Ca2(Se2O5)(SeO3) [P-1], at 300 K; r2SCAN; lattice heat conductivity: 1.5 W/m·K; isotope-pure lattice thermal conductivity (LTC): 1.5 W/m·K; κ_lat (grain size 100 nm): 1.2 W/m·K; lattice thermal diffusivity (D_lat): 0.68 mm²/s; constant-volume volumetric heat capacity ρc_v: 2.13 MJ/(m³ K); heat-capacity-weighted relative anharmonic linewidth (% of phonon frequency): 3.4